Simulation summary

(C4H7N)2(Br2) (P-1); r2SCAN+D4; total magnetic moment: 0.00 μB per formula unit
Fe3AsO6 (R3); r2SCAN+U (remark: the magnetic order is undecided); total spin moment per formula unit: 5.0 μB
Ba2ZrMnO6 (Fm-3m); PBEsol+U (remark: not the ground state); total spin moment per formula unit: 3.0 μB
Ag4VOsO6 (C2); DFT-r2SCAN (remark: another spin order may be lower); magnetic moment: 4.15 μB/formula unit
AsGeTa (P4/nmm); DFT-r2SCAN; total spin moment per formula unit: 0.00 μB
K4Sc3Te8U (R-3m); r2SCAN+rVV10; total spin moment: 3.00 μB/formula unit
Ag8S8Sn3Te4V (Fmm2); r2SCAN+rVV10; net moment per formula unit: 0.00 μB
Nb5O12V4 (Pmn21); r2SCAN+U; net magnetisation: 0.00 μB per formula unit
LiTl4GaO4 (I-4); DFT-r2SCAN; net moment per formula unit: 0.00 μB
Al2CuRh3 (P-3m1); DFT-r2SCAN; total magnetic moment per formula unit: 0.00 μB
Fe2Te (P-3m1); DFT (LDA); total spin moment: 2.73 μB per formula unit
LiAg2SbSeS3 (P1); DFT-r2SCAN; net moment: 0.00 μB/formula unit
Os3W (P63/mmc); DFT-r2SCAN; magnetic moment: 0.00 μB per formula unit
B6LaNb2 (Cmmm); DFT-r2SCAN; magnetic moment per formula unit: 0.00 μB
FeNbO3 (R-3c); DFT (LDA) (remark: another spin order may be lower); magnetic moment per formula unit: 3.07 μB
RhTi (P4/mmm); DFT-r2SCAN (remark: the magnetic order is undecided); magnetic moment per formula unit: 0.00 μB
tetragonal FeTe (P4/nmm); PBE+U (remark: in its own antiferromagnetic order); magnetic moment: 0.00 μB per formula unit
Ce2NTe (R-3m); DFT-r2SCAN; total magnetic moment: 0.00 μB/formula unit
Ba2SrBr4Cl2 (Pm); DFT-r2SCAN; total spin moment: 0.00 μB per formula unit
Mn2FeTa2O8 (C2/c); DFT-r2SCAN; total magnetic moment: 0.00 μB per formula unit
Fe5NiPt2 (Cmmm); WC (remark: another spin order may be lower); net magnetic moment: 15.40 μB/formula unit
Li5N7Ti2 (R-3m); r2SCAN+D4; total magnetic moment: 0.00 μB per formula unit
BaI4O12Pd (P1); DFT-PBE; magnetic moment: 0.00 μB/formula unit
CrHO3 (P1); DFT-r2SCAN; net moment m per formula unit: 0.00 Bohr magnetons
Ca6Sb3As (R-3c); r2SCAN+rVV10; magnetic moment per formula unit: 0.00 μB
SSeTe3Zr3 (R-3m); r2SCAN+rVV10; net magnetisation: 0.00 μB per formula unit
LaSe2Tl (R-3m); DFT-PBE; magnetic moment: 0.00 μB per formula unit
La2Ni3 (Cmcm); DFT-r2SCAN; magnetic moment: 0.00 μB/formula unit
Ni7Pt (C2/m); DFT (LDA) (remark: another spin order may be lower); magnetic moment per formula unit: 4.59 μB
C6HO6N3Br2 (C2); r2SCAN+D4; total spin moment: 0.00 μB/formula unit
Bi3CaMg3 (R3c); DFT-r2SCAN; magnetic moment: 0.00 μB/formula unit
CdLiO3Sc (Imm2); DFT-HSE06; total spin moment: 0.00 μB per formula unit